First-principles data

rhombohedral ZrTeClI (space group R3m, rhombohedral) | r2SCAN+D3(BJ) | unit-cell volume (hexagonal axes) 366.7 Å³ | number of formula units Z 3
orthorhombic Pt2B (space group Pnnm, orthorhombic) | PBEsol | unit-cell volume (6 atoms) 77.22 Å³
wurtzite BAs (space group P6_3mc, hexagonal) | PBEsol | unit-cell volume 54.55 Å³ | number of formula units Z 2
tetragonal Fe3SnAl2 (space group P4/mmm, tetragonal) | HSE06 (remark: doubtful) | unit-cell volume 92.79 Å³ | number of formula units Z 1
monoclinic KLiZnO2 (space group C2/m, monoclinic) | PBEsol | unit-cell volume 252.7 Å³ | number of atoms in the cell 20
Cs2GeCl5Br (space group I4mm) | r²SCAN | unit-cell volume (Z = 2) 565.3 Å³
orthorhombic TaNb5P6 (space group Imm2, orthorhombic) | PBE | unit-cell volume 383.0 Å³ | number of formula units Z 2 | volume per atom 15.96 Å³
rhombohedral Cs2Pd3PtSe6 (space group R-3m, rhombohedral) | r²SCAN | unit-cell volume (hexagonal axes) 1031 Å³ | number of formula units Z 3